Computed values

CrB on a Si (001) substrate was studied in r²SCAN, where its interfacial energy equals 1.83 J m⁻².
ErSi on a ZnSe (110) substrate was studied in r²SCAN, where its interfacial energy equals -1.11 J m⁻².